DFT results

Within PBE+D3(BJ), Mo3WS4Se4 in P3m1 is found to have a volume of the unit cell of 222.1 Å³ and a number of formula units Z of 1. CuMgO2 in P4mm was studied in PBE+D3(BJ), where its volume of the conventional unit cell equals 40.09 Å³ and its number of atoms in the cell equals 4. W2TaSi6 in I4/mmm was studied in r2SCAN, where its volume of the conventional unit cell equals 247.5 Å³ and its number of formula units Z equals 2. InZnPS in Pmn2_1 was studied in HSE06, where its conventional cell volume equals 183.0 Å³ and its number of formula units Z equals 2.